Computed values

HSE06 hybrid DFT gives RbNa₂MoF₆ (Pnnm, orthorhombic) a calculated minimum direct energy gap of 3.94 eV. HSE06 hybrid DFT predicts that 3R-AgScO₂ has a calculated minimum direct energy gap of 4.15 eV.